DFT results

AlAg2Cu5 (space group C2/m) was studied in EAM (force field), where its cell volume equals 226.7 Å³ and its number of formula units Z equals 2.

ScZrAg4Ga2 (space group P-6m2) was studied in DFT (r2SCAN), where its cell volume (8 atoms) equals 150.0 Å³ and its volume per atom equals 18.76 Å³.

trigonal barium disilicide (space group P-3m1) was studied in DFT-PBEsol, where its cell volume (3 atoms) equals 73.90 Å³.

Within DFT (r2SCAN), NaV11S2 (space group P4/mmm) is found to have a cell volume of 195.9 Å³ and a number of atoms in the cell of 14.